Simulation summary

compound  space group  theory  hole effective mass along [110] [mₑ]  m*_h (16° off [1−1−1]) [mₑ]  m*_h (15° off [1−11]) [mₑ]
BiCl8Mn2Tl  P-1, triclinic  r2SCAN+U+rVV10  1.2  13  13